Simulation summary

With r²SCAN+rVV10, we obtain for C11H14ClNOS (space group P2_1) an energy above hull (E_hull) of 220 meV atom⁻¹, an E_coh per atom of 4.59 eV atom⁻¹ and a volumetric mass density of 1.41 g/cm3. With MS1, we obtain for ZrTiPt2Si2 (space group P-4m2) (biaxial ε∥ = -1.6%, (100) plane) a strain energy per atom of 8.934 meV atom⁻¹ and a mean in-plane stress (negative in compression) of -5.109 GPa. Calculations on SnPt2MoS8 (space group P2/m) with rev-vdW-DF2 yield a mean atomic volume of 19.6 Å³ per atom. With DFT-PBEsol, we obtain for Al5PAsSb3 (space group R3m) an electron band mass of 0.12 m_e. With DFT-r2SCAN, we obtain for La2CoN3 (space group Immm) an ε2 at 3 eV excluding the intraband (Drude) term of 6.6 and an ε2 at 5 eV excluding the intraband (Drude) term of 9.3. Calculations on a random alloy of Hf0.75Ti2.25Ni20B6 (space group Fm-3m) with DFT-r2SCAN yield a heat of mixing of 0.8 meV atom⁻¹, a regular solution parameter Ω of 0.039 eV per shared site, a volumetric mass density of 8.58 g/cm3 and an excess volume relative to Vegard's law of 0.0 %. Calculations on cubic dicalcium silicide (+1.5% [001] uniaxial strain) with DFT (LDA) yield a strain energy per atom of 1.589 meV atom⁻¹ and a uniaxial stress (tension positive) of 1.229 GPa. Calculations on a vanadium-for-Tb substitution in Tb3ONSe2 (space group C2/m) (4i position, fractional coordinates 0.39, 0, 0.06) with r²SCAN with HSE06 band edges (remark: further charges may be stable; 4f levels left out) yield a (+/2+) double donor level above the valence band of 1.19 eV, a (+/2+) double donor level below the conduction band of 1.75 eV, a (0/+) donor level above the valence band of 1.91 eV and a (0/+) donor level below the conduction band of 1.03 eV. With DFT-r2SCAN, we obtain for LuCuAl (space group P-62m) a stiffness matrix element C11 of 152 GPa, a stiffness matrix element C12 of 59.1 GPa, a stiffness matrix element C13 of 83.6 GPa, a stiffness matrix element C33 of 121 GPa and a stiffness matrix element C44 of 79.8 GPa. Calculations on ScPt3(111) (Pm-3m) grown on LaZn5(0001) (P6/mmm) with r²SCAN+rVV10 yield a work of separation of 3.86 J m⁻², a minimum atom–atom distance between film and substrate of 2.57 Å and a contact potential Vc of 0.26 eV. With r²SCAN+rVV10 shifted to the HSE06 gap, we obtain for SrSn3Te4 (space group Cmmm) a zero-frequency electronic refractive index of 4.70, an electronic dielectric constant of 22.1, a n at 589 nm of 4.83, a Δn(λ → ∞) of 0.208, a birefringence (λ = 589 nm) of 0.978 and a direct optical absorption onset E_onset at 1 μm⁻¹ of 0.68 eV. Calculations on thorium orthosilicate (space group I4_1/amd) (at 600 kelvin) with DFT-r2SCAN yield a frequency ω at which the normalized cumulative κL reaches 50% of 61 cm^-1 and a frequency ω at which the normalized cumulative κL reaches 90% of 220 cm^-1. With DFT-r2SCAN, we obtain for Y2NiPd (space group Pmc2_1) a stiffness matrix element C11 of 114 GPa, a stiffness matrix element C12 of 86.9 GPa, a stiffness matrix element C13 of 80.5 GPa, a stiffness matrix element C22 of 120 GPa, a stiffness matrix element C23 of 58.4 GPa and a stiffness matrix element C33 of 102 GPa. With r²SCANh, we obtain for TiBe12 (space group I4/mmm) a C33 of 339 GPa, a C44 of 142 GPa and a C66 of 126 GPa. With DFT-r2SCAN, we obtain for CrFeAs (space group F-43m) a real part ε1 of the complex permittivity for 633 nm light of 8.4 and an imaginary dielectric function ε2(633 nm) of 19. Calculations on K3TmF6 (space group P2_1/c) with DFT-r2SCAN yield a DOS effective mass md* of the conduction band of 0.57 m_e, an effective DOS Nc (T = 300 K) of 1.1e+19 cm⁻³, a gap to the next-higher conduction band of 1.75 eV, a hole mass of 25 m_e, a hole density-of-states effective mass of 23 m_e and a VB effective density of states at 300 K of 2.7e+21 cm⁻³. With DFT-r2SCAN, we obtain for Sc3Zn (space group P6_3/mmc) an average atomic basin volume of scandium from Bader analysis of 15.8 Å^3 and an average atomic basin volume of zinc from Bader analysis of 33.8 Å^3. With DFT-r2SCAN, we obtain for LiMg2Tl (space group Fm-3m) a Fermi-level DOS including spin-orbit effects of 0.23 per eV per atom. Calculations on C10H16Ag2I4N4 (space group P-1) with r²SCAN+rVV10 shifted to the HSE06 gap yield a zero-frequency electronic refractive index of 1.88, an electronic dielectric constant of 3.54, a n at 589 nm of 1.93, a Δn(λ → ∞) of 0.125, a birefringence (λ = 589 nm) of 0.136 and an Abbe no. of 24. With DFT-r2SCAN, we obtain for alpha-silver neptunyl(V) selenite a Np-projected spin moment magnitude from a calculation with spin-orbit coupling of 1.52 Bohr magnetons. With PET-OMat-S (machine-learned potential), we obtain for Pb2Sn2SSe3 (space group Pmm2) a formation energy per atom of -0.49 eV atom⁻¹. With DFT-PBEsol, we obtain for MnCo (space group P4/mmm) (remark: not the ground state) a formation energy per atom of -0.01 eV atom⁻¹. With r²SCAN with HSE06's shift, we obtain for B59H41 glass (at.%, density 1.820 g/cm³) (remark: a learned potential made the glass; this method failed a lab check: refractive index) a refractive index n at λ = 633 nm of 2.708. Calculations on Mn4Ni5 (space group I4/mmm) (biaxial ε∥ = +1.5%, (001) plane) with DFT-PBEsol (remark: not the ground state) yield a mean atomic volume of 11.3 Å³ per atom. Calculations on LaRu2SiC (space group Cmcm) with DFT-r2SCAN yield a nearest-neighbour bond length d(Ru–C) of 1.88 Å, a nearest-neighbour bond length d(Ru–Si) of 2.53 Å and a nearest-neighbour bond length d(La–C) of 2.76 Å. Calculations on SmRh3Si2 (space group P6/mmm) with DFT-r2SCAN yield a shear modulus of 109 GPa, an E-modulus of 273 GPa, a Poisson's ratio ν of 0.26, a volumetric mass density of 8.86 g/cm3, an inverse volume compressibility of 187 GPa and a universal elastic anisotropy (AU) of 0.07. With r²SCAN+rVV10, we obtain for yttrium disilicide (001) (I4_1/amd) grown on bismuth indate (100) (Pna2_1) a minimum atom–atom distance between film and substrate of 1.64 Å and an interface dipole Δ of 0.01 eV. With DFT-r2SCAN, we obtain for Th5Ge4S (space group I4/m) a volumetric mass density of 8.96 g/cm3, a decomposition energy (negative if stable) of 1 meV atom⁻¹, an E_coh per atom of 5.99 eV atom⁻¹ and a DOS at EF of 0.43 per eV per atom. With DFT-PBEsol, we obtain for MgHgZn2Te2Se2 (space group P1) a shear modulus (VRH average) of 18.66 GPa, a VRH-averaged elastic modulus E of 49.72 GPa, a highest Γ-point phonon frequency of the simulation cell of 280.1 cm^-1, an excess enthalpy over a mechanical mixture of I-4 MgHgZn2Te4 and I-4 MgHgZn2Se4 of 8.198 meV atom⁻¹, a ν_VRH of 0.333 and a vL (polycrystal) of 3.586 km s⁻¹. Calculations on C14H14Cl2N2OZn (space group P-1) (at 3 GPa) with DFT-r2SCAN (remark: doubtful) yield a directional harmonic mean hole mass ⟨1/mh*⟩⁻¹ of 1.884 m_e. Calculations on ordered Ba0.75Ca0.25O (space group Amm2) with DFT-r2SCAN yield an average atomic basin volume of barium from Bader analysis of 24.5 Å^3, an average atomic basin volume of calcium from Bader analysis of 14.6 Å^3 and an average atomic basin volume of oxygen from Bader analysis of 18.1 Å^3. Calculations on BaAg2SnSe2S2 (space group C2) with r²SCAN+SOC (remark: The undoped crystal's own electrons and holes change the coefficient by 10 μV/K or more up to 10¹⁸ per cm³ at 900 K, and the second set's often at heavier doping and lower temperature too. Those values hang on the gap, and on giving electrons and holes the same relaxation time. r2SCAN usually makes a gap too narrow. HSE06 gives these bands a gap of 1.10 eV) yield an intrinsic thermopower at 300 K with a scattering rate proportional to the density of states of -455 μV/K, an intrinsic thermopower at 600 K with a scattering rate proportional to the density of states of -239 μV/K and an intrinsic thermopower at 900 K with a scattering rate proportional to the density of states of -134 μV/K.